Computed values

r2SCAN meta-GGA predicts that Ni₄Co₂Fe₃Mn₃ (space group P2/m) (on the lattice of Mn3Fe3Pt2Ni4) has an electronic DOS in a window of about ±0.4 eV centered on the Fermi energy of 0.678 states/eV per atom, a spin polarization around the Fermi energy of -56.54 % and a maximum local spin moment of 3.690 Bohr magnetons. r2SCAN meta-GGA gives Ga₃PuB₄O₁₂ (space group C2) a net magnetization of 0.30 T. r2SCAN meta-GGA gives CuPt₂Ni (space group R3̄m) a shear modulus G of 86.0 GPa, a Young's modulus E of 228 GPa, a Poisson's coefficient ν of 0.33, a D_calc of 15.7 g/cc, a modulus of hydrostatic compression of 219 GPa and a universal anisotropy of 0.71. r2SCAN meta-GGA predicts that YAgSe2 (space group P-3m1) has a lowest ω_opt(Γ) (< 0 if imaginary) of 39.76 cm^-1, an average high-frequency dielectric constant of 8.451 and a direction-averaged n(0) of 2.907. r2SCAN+rVV10 predicts that ZnCaBaP₂ (space group Cmc2₁) (at 300 K) has a median free path ℓ of the phonons that carry heat of 32 nm, a median group velocity v_g of the heat carriers of 2.0 km s⁻¹ and a median lifetime of the phonons responsible for heat conduction of 14 ps. r2SCAN meta-GGA gives In₂MgBa₄ (space group R3̄m) a V_zz at the Mg nucleus of 0.02 ×10²¹ V/m², a V_zz at the In nucleus of 0.12 ×10²¹ V/m², a η of the EFG at In of 0.00, an abs(C_Q) for In of 2.28 MHz and a highest ν_NQR(In) of 0.380 MHz. r2SCAN meta-GGA predicts that ZnRb₂Ge₂O₆ (space group C222₁) has a shortest Ge–O distance of 1.73 angstrom, a shortest Zn–O distance of 1.95 angstrom and a shortest Rb–O distance of 2.87 angstrom. r2SCAN+rVV10 shifted to the HSE06 gap gives KSeH (space group P21/m) a n at 589 nm along the indicatrix axis 9° from the crystallographic c axis of 1.83, a refractive index n_b at 589 nm of 1.83 and a refractive index nearly perpendicular to (100) at a wavelength of 589 nm of 1.85. HSE06 hybrid DFT predicts that VSe₅ (space group Cmcm) has a theoretical energy gap of 0.00 eV. r2SCAN meta-GGA predicts that SnPd₂LaAs (space group P4/nmm) has a mean atomic volume of 21.4 Å3/atom. HSE06+D3 gives Mo₁₃PdS₂₆ (space group R3) an E_f of -0.91 eV/atom. r2SCAN meta-GGA gives CuZn3InS5 (space group P1) an ε_∞ of 6.23, an ionic contribution to the dielectric constant of 2.93, a refractive index of 2.50, a birefringence Δn of 0.044, a sub-bandgap reflectance of 0.183 and an electronic part of the polarisability (α_el) of 30.7 Å³ per formula unit. r2SCAN+rVV10 predicts that HfTm₂Cs₂Te₆ (space group C2/m) has an n-type DOS effective mass of 0.99 m₀, an effective density of states in the conduction band at 300 K of 2.5e+19 cm⁻³, an energy of the next conduction band above the lowest one of 0.25 eV, an effective hole mass of 0.45 m₀, a hole DOS mass m_dh of 1.2 m₀ and a N_v at 300 K of 3.4e+19 cm⁻³. r2SCAN meta-GGA predicts that Zn₂Pd₅Sc (space group I4/mmm) has a shear modulus G of 59.5 GPa, a Young's modulus E of 159 GPa, a Poisson's coefficient ν of 0.33, a D_calc of 9.89 g/cc, a modulus of hydrostatic compression of 159 GPa and a universal anisotropy of 0.70. r2SCAN+U gives CrNi₂CuO₆ (space group P2₁/m) an E_f of -1.26 eV/atom. r2SCAN+U+rVV10 and HSE06 gives FeSb₂F₁₂ (space group P1̄) an ε_∞ of 2.17, an ionic contribution to the dielectric constant of 2.46, a refractive index of 1.47, a birefringence Δn of 0.005, a sub-bandgap reflectance of 0.037 and an electronic part of the polarisability (α_el) of 13.1 Å³ per formula unit. r2SCAN meta-GGA gives Hf3Pt5 (space group P4/mmm) a mean atomic volume of 17.4 Å3/atom. r2SCAN meta-GGA predicts that NpCsSF₂ (space group Cmcm) has a net magnetization of 0.37 T. r2SCAN meta-GGA gives MoVTa (space group Imma) an E_f of -0.15 eV/atom. r2SCAN meta-GGA predicts that ordered Hf₀.₅Zr₀.₅Si (space group Pmn2₁) has an elastic stiffness C11 of 261 GPa, an elastic stiffness C12 of 116 GPa, an elastic stiffness C13 of 78.7 GPa, an elastic stiffness C22 of 251 GPa, an elastic stiffness C23 of 82.5 GPa and an elastic stiffness C33 of 323 GPa. r2SCAN meta-GGA predicts that Rb3Na2CuF9 (space group P-3m1) has a mean atomic volume of 15.2 Å3/atom. r2SCAN+rVV10 gives PaH₂P₂O₆ (space group P3̄m1) a protactinium site moment of 0.80 Bohr magnetons. HSE12s predicts that AlZr₃O (space group Cmcm) has a theoretical energy gap of 0.00 eV. r2SCAN meta-GGA gives Au₂Ag₂La (space group I4/mmm) a ⟨q_Bader⟩(La) of 1.68 e, a ⟨q_Bader⟩(Ag) of 0.01 e and a ⟨q_Bader⟩(Au) of -0.84 e.